compound & space group & method & result \\
\hline
Ag₂AuCu₅ & Cmmm & DFT-PBEsol & unit cell volume 215.4 Å³; number of formula units Z 2 \\
Ba₂MgBr₆ & P2₁/c & r2SCAN+rVV10 & conventional cell volume 575.6 Å³; number of atoms in the cell 18 \\
CaVSiO₅ & Cc & r2SCAN+U & unit cell volume (Z = 4) 361.3 Å³ \\
In3Sb2As & I-4m2 & DFT (LDA) & unit cell volume 382.5 Å³; number of atoms in the cell 12 \\
Ni₃PdAu₄Bi₈ & P-3m1 & PET-OMat-S (machine-learned potential) & volume of the unit cell (16 atoms) 376.9 Å³ \\
NaScS₂ & R-3m & SevenNet-l3i5 (machine-learned potential) & unit cell volume (hexagonal axes, 12 atoms) 245.0 Å³ \\
ScWB₄ & Cmmm & DFT (r2SCAN) & volume of the conventional unit cell (24 atoms) 237.6 Å³; volume per atom 9.900 Å³ \\
Hf₄NbMoN₆ & Amm2 & DFT (r2SCAN) & unit cell volume 268.5 Å³; number of atoms in the cell 24; volume per atom 11.19 Å³ \\
Ga5AlAs2Sb4 & P3m1 & r2SCANh & cell volume 320.1 Å³; number of formula units Z 1; volume per atom 26.68 Å³ \\
CdHgS2 & I-42d & PET-OMAD-S (machine-learned potential) & unit cell volume 400.2 Å³; number of formula units Z 4 \\
InAl₄P₃As₂ & I-4m2 & hybrid DFT (HSE06) & volume of the conventional unit cell 448.1 Å³; number of atoms in the cell 20 \\
Ti₃AlB & Pm-3m & DFT (r2SCAN) & cell volume 77.12 Å³; number of atoms in the cell 5; volume per atom 15.42 Å³ \\